Calculated properties

compound; symmetry; functional; remark; result
tetragonal BeHfTe; P4/nmm, tetragonal; r2SCAN; -; "unit cell volume 132.7 Å³; number of atoms in the cell 6"
tetragonal In2B3N5; I-4m2, tetragonal; r2SCAN0; -; cell volume (20 atoms) 177.9 Å³
trigonal Rb2KNb3O9; P3m1, trigonal; PET-OMat-S+D3(BJ) (machine-learned potential); -; "cell volume 206.2 Å³; number of formula units Z 1"
hexagonal YBr3 (yttrium(III) bromide); P63/m, hexagonal; r2SCAN; doubtful: it relaxed to a cell whose proportions differ from the given one's by over 8%; cell volume V (8 atoms) 273.4 Å³
tetragonal MnFeSi5; P4/nmm, tetragonal; r2SCAN; -; volume of the conventional unit cell (14 atoms) 183.8 Å³
triclinic NiV2O6 (nickel metavanadate); P-1, triclinic; r2SCAN+U; -; unit cell volume (27 atoms) 293.5 Å³
cubic Al4PN3; Pm-3m, cubic; PET-OMAD-S (machine-learned potential); -; cell volume V (Z = 1) 83.54 Å³
rhombohedral Sr2AsCl; R-3m, rhombohedral; HSE06; -; cell volume V (hexagonal axes, Z = 3) 379.3 Å³
tetragonal CaPbTi2O6; P4/mmm, tetragonal; rSCAN; -; cell volume V (Z = 1) 117.6 Å³
hexagonal Mg3Pt2AuGa3; P-62m, hexagonal; r2SCAN; -; "cell volume (Z = 1) 152.2 Å³; volume per atom 16.91 Å³"
tetragonal TiNi (nickel titanium); I41/amd, tetragonal; r2SCAN; -; "unit-cell volume 221.1 Å³; number of formula units Z 8; volume per atom 13.82 Å³"
Ni5Si; C2/m; r2SCAN; -; unit cell volume (Z = 2) 125.5 Å³
tetragonal Hf5Hg3; I4/mcm, tetragonal; r2SCAN; -; "cell volume V 679.4 Å³; number of atoms in the cell 32"
tetragonal In8Bi3P5; I-4m2, tetragonal; r2SCAN; -; "unit cell volume (32 atoms) 963.5 Å³; volume per atom 30.11 Å³"
tetragonal Zn3NbAu4; P4/mmm, tetragonal; PBEsol; -; volume of the conventional unit cell (Z = 1) 126.0 Å³
cubic Mg4Ag3AuSb4; P-43m, cubic; PET-OMAD-S (machine-learned potential); -; "cell volume 270.6 Å³; number of formula units Z 1"
orthorhombic Cu6ZnIn; Pmm2, orthorhombic; r2SCAN; -; "volume of the conventional unit cell 102.9 Å³; number of atoms in the cell 8"
InCl; Cmcm; r2SCAN+rVV10; -; "unit cell volume 225.0 Å³; number of formula units Z 4"
rhombohedral Al6P5As; R3, rhombohedral; PET-OMAD-S (machine-learned potential); -; "unit cell volume (hexagonal axes) 750.3 Å³; number of atoms in the cell 36; volume per atom 20.84 Å³"
monoclinic Mg4In4Al; Cm, monoclinic; r2SCAN; -; "cell volume V 403.7 Å³; number of formula units Z 2; volume per atom 22.43 Å³"
TaIrCu4; F-43m; HSE06; -; "unit cell volume 304.2 Å³; number of formula units Z 4"
FeBe4Si; F-43m; r2SCAN; -; "cell volume 196.1 Å³; number of atoms in the cell 24"
monoclinic Ag2GeS3; Cc, monoclinic; r2SCAN+rVV10; -; "conventional cell volume 504.0 Å³; number of atoms in the cell 24; volume per atom 21.00 Å³"
orthorhombic PtNiGeSi; Pmn21, orthorhombic; PBEsol; -; "unit-cell volume 112.8 Å³; number of atoms in the cell 8; volume per atom 14.11 Å³"